Calculated properties

[r²SCAN] La2GeSi3 (Pmm2): ρ = 5.38 g/cc
[r²SCAN] UNiAs2 (P4/nmm): ρ = 10.14 g/cc, decomposition energy ΔEd (compound minus competing phases) = 20 meV/atom, cohesive energy of the solid = 4.73 eV per atom, density of states at the Fermi energy = 0.58 per eV per atom
[GGA-PBEsol] Cr4AlB4 (Immm): ρ = 5.87 g/cc, decomposition energy ΔEd (compound minus competing phases) = -8 meV/atom, density of states at the Fermi energy = 0.38 per eV per atom
[a learned potential] amorphous Si63La37 oxide: mass density = 3.883 g/cc, atomic number density = 67.118 atoms/nm³, mean cation coordination number = 5.149
[r²SCAN] amorphous zirconium-titanium-aluminum-tungsten (64 at.% Zr, 17 at.% Ti, 12 at.% Al and 7 at.% W) (remark: a learned potential made the glass): mass density = 6.580 g/cc, mean number of nearest neighbours = 12.283, mean nearest-neighbour bond distance = 3.097 Å, ΔE_form = 0.024 eV per atom
[r2SCANh] Ge23SbO48 (C2): ρ = 4.30 g/cc
[r²SCAN] Ba2O(OH)2 (C2/m): ρ = 5.02 g/cc, decomposition energy ΔEd (compound minus competing phases) = 19 meV/atom, cohesive energy of the solid = 4.62 eV per atom
[r²SCAN] amorphous Ni59Co26Hf15 (remark: a learned potential made the glass; some cells are partly ordered): mass density = 10.5 g/cc